First-principles data

## CeCo2P2 (I4/mmm, no. 139)
DFT-PBEsol results
remark: other calculations of this phase find no net moment
total spin moment per formula unit: 1.20 μB

## PdNi6 (R-3m, no. 166)
DFT (LDA) results
remark: another spin order may be lower
total spin moment per formula unit: 4.03 μB

## Cr4Mn3As3 (I4/mmm, no. 139)
DFT-PBE results
total spin moment per formula unit: 0.00 μB

## Ta2VMn3 (P6_3/mmc, no. 194)
DFT-PBEsol results
remark: other calculations of this phase find no net moment
total spin moment per formula unit: 1.64 μB

## CaPb2P2 (P63/mmc)
r2SCAN+rVV10 results
total spin moment per formula unit: 0.00 μB

## Sr16Co7CrNb8O48 (C2/m, no. 12)
r2SCAN+U results
total spin moment per formula unit: 3.00 μB

## Ag8Hg3PtGe4Te8S8 (C2)
DFT-r2SCAN results
total spin moment per formula unit: 0.00 μB

## ZnS2 (Pnnm)
DFT-HSE06 results
total spin moment per formula unit: 0.00 μB

## BiCuSeCl2 (Cmc2_1, no. 36)
r2SCAN+rVV10 results
total spin moment per formula unit: 0.00 μB

## Sr2Ge3O8 (P-3, no. 147)
DFT-r2SCAN results
total spin moment per formula unit: 0.00 μB

## CaBiGaTiO6 (Pc, no. 7)
r2SCANh results
total spin moment per formula unit: 0.00 μB

## K2Na3Au5H15 (I4/mmm, no. 139)
DFT-r2SCAN results
total spin moment per formula unit: 0.00 μB

## FePd (Pm-3m)
DFT-r2SCAN results
remark: not the ground state
total spin moment per formula unit: 3.57 μB

## Rb13Fe4O17 (P1, no. 1)
r2SCAN+U results
remark: the magnetic order is undecided
total spin moment per formula unit: 5.00 μB

## L21 Co2MnSb
DFT-PBEsol results
total spin moment per formula unit: 5.97 μB

## MnPbSb2O8 (Cmmm, no. 65)
r2SCAN+rVV10 results
remark: another spin order may be lower
total spin moment per formula unit: 3.52 μB

## trisodium niobate (Na3NbO4) (C2/m, no. 12)
DFT-r2SCAN results
total spin moment per formula unit: 0.00 μB

## CsTaI6 (R-3)
rev-vdW-DF2 results
total spin moment per formula unit: 0.00 μB

## Mn5Fe (Cmmm, no. 65)
DFT-r2SCAN results
remark: doubtful; other calculations of this phase find no net moment
total spin moment per formula unit: 7.74 μB

## LiTlFeCl5 (C2/c, no. 15)
r2SCAN+U+rVV10 results
total spin moment per formula unit: 0.00 μB

## Sc2BiS (R-3m, no. 166)
DFT-r2SCAN results
total spin moment per formula unit: 0.00 μB

## ZrTiCr4 (P63mc)
DFT-r2SCAN results
total spin moment per formula unit: 0.00 μB

## CaCePd2As2 (Pmma, no. 51)
DFT-r2SCAN results
remark: another spin order may be lower
total spin moment per formula unit: 0.69 μB

## BaAgBi (P6_3/mmc, no. 194)
r2SCAN+rVV10 results
total spin moment per formula unit: 0.00 μB

## Rb2NaLu3F12 (P2_1/m, no. 11)
DFT-r2SCAN results
total spin moment per formula unit: 0.00 μB

## Fe8Co7Ni (P4/mmm)
DFT-r2SCAN results
total spin moment per formula unit: 37.56 μB

## Ca2BeAl2Si3 (P3m1, no. 156)
DFT-r2SCAN results
total spin moment per formula unit: 0.00 μB

## Cs4CdBi2 (P4_2/mnm, no. 136)
r2SCAN+rVV10 results
total spin moment per formula unit: 0.00 μB

## Cu2Au5 (C2/c, no. 15)
DFT-r2SCAN results
total spin moment per formula unit: 0.00 μB

## yttrium chromate(V) (YCrO4) (I4_1/amd, no. 141)
DFT-r2SCAN results
total spin moment per formula unit: 1.00 μB

## ZrNb3O6 (R-3, no. 148)
DFT-PBE results
total spin moment per formula unit: 0.00 μB

## Ti8AlC4 (P6_3/mmc, no. 194)
DFT-r2SCAN results
total spin moment per formula unit: 0.00 μB